Computed values

melt-quenched amorphous O₇₁.₄₃Ta₂₈.₅₇, Znᵢ center; HSE06 (remark: this method missed its lab check; a learned potential made the glass); standard deviation over sites of the vertical level above valence band (charge 0 to +1): 0.49 eV
melt-quenched amorphous O₆₀Y₄₀, Be_Y center; HSE06 (remark: this method missed its lab check; a learned potential made the glass); standard deviation over sites of the vertical level above valence band (charge 0 to -1): 0.30 eV
melt-quenched amorphous O₆₀Al₄₀, Co_Al center; HSE06 (remark: this method missed its lab check; a learned potential made the glass); standard deviation over sites of the vertical level above valence band (charge +1 to 0): 0.35 eV; standard deviation over sites of the vertical level above valence band (charge 0 to -1): 0.27 eV; standard deviation over sites of the vertical level above valence band (charge -1 to 0): 0.19 eV; standard deviation over sites of the vertical level above valence band (charge -2 to -1): 0.30 eV
melt-quenched amorphous N₅₇.₁₄Si₄₂.₈₆, Hᵢ center; HSE06 (remark: this method missed its lab check in oxides; a learned potential made the glass; only 2 of 12 sites gave a value); standard deviation over sites of the vertical level above valence band (charge 0 to +1): 0.09 eV
melt-quenched amorphous O₆₃.₆₄La₁₈.₁₈Hf₁₈.₁₈, Ta_Hf center; HSE06 (remark: this method missed its lab check; a learned potential made the glass); standard deviation over sites of the vertical level above valence band (charge 0 to +1): 0.27 eV; standard deviation over sites of the vertical level above valence band (charge -1 to 0): 0.31 eV
melt-quenched amorphous Al₅₀N₅₀, holes trapped by the film itself; HSE06 (remark: this method missed its lab check in oxides; a learned potential made the glass); standard deviation over sites of the vertical level above valence band (charge +1 to 0): 0.20 eV
amorphous Si2N2O, Au on Si's site; HSE06 (remark: this method missed its lab check in oxides; a learned potential made the glass); standard deviation over sites of the vertical level above valence band (charge -1 to -2): 0.87 eV; standard deviation over sites of the vertical level above valence band (charge -2 to -1): 0.52 eV
melt-quenched amorphous O₆₆.₆₇Ge₃₃.₃₃, Ir_Ge center; HSE06 (remark: this method missed its lab check; a learned potential made the glass); standard deviation over sites of the vertical level above valence band (charge +1 to 0): 0.40 eV; standard deviation over sites of the vertical level above valence band (charge 0 to +1): 0.48 eV; standard deviation over sites of the vertical level above valence band (charge 0 to -1): 0.24 eV; standard deviation over sites of the vertical level above valence band (charge -1 to 0): 0.73 eV; standard deviation over sites of the vertical level above valence band (charge -2 to -1): 0.84 eV